Calculated properties

formula	space group	theory	result
TiFe	Pm-3m	optB88-vdW	conventional cell volume 25.48 Å³; number of atoms in the cell 2
TaW6Mo	P2/m	DFT-PBE	volume of the conventional unit cell (Z = 1) 129.7 Å³
BaCuP	P-6m2	DFT (LDA)	unit-cell volume (Z = 1) 65.64 Å³
Cu4SiGeS4Te2	Cm	DFT-r2SCAN	cell volume V 491.8 Å³; number of formula units Z 2; volume per atom 20.49 Å³
Mn4Fe5Co	P4mm	DFT-r2SCAN	cell volume V (10 atoms) 125.9 Å³
InGa4Sb5	I-4m2	LAK	unit-cell volume 641.7 Å³; number of atoms in the cell 20
GdGa2AlO6	R3	DFT-PBEsol	conventional cell volume (hexagonal axes) 310.2 Å³; number of formula units Z 3; volume per atom 10.34 Å³
Al2PSb	R3m	PET-OMAD-S (machine-learned potential)	volume of the unit cell (hexagonal axes, 12 atoms) 293.7 Å³
ZrNbO4	Pmmn	DFT-r2SCAN	unit cell volume 131.2 Å³; number of formula units Z 2
In3Ga3AlSb7	R3m	CHGNet 0.3.0 (machine-learned potential)	cell volume (hexagonal axes, 42 atoms) 1371 Å³
IrRh7	Fm-3m	DFT-r2SCAN	cell volume 440.7 Å³; number of atoms in the cell 32; volume per atom 13.77 Å³
Sr2GeO4	Ama2	DFT-PBEsol	volume of the unit cell 428.0 Å³; number of formula units Z 4